A (11-20)-oriented surface of Hg<sub>2</sub>Se<sub>3</sub>Te<sub>2</sub>Zn<sub>3</sub> [R3m] (8.5 Å slab) was studied in r²SCAN, where its surface electron affinity equals 4.11 eV.
Within GGA-PBEsol, a free-standing 2D crystal of MoS<sub>3</sub>TeW (strained +1.6% along both in-plane axes) (remark: doubtful) is found to have an electron affinity of 4.60 eV.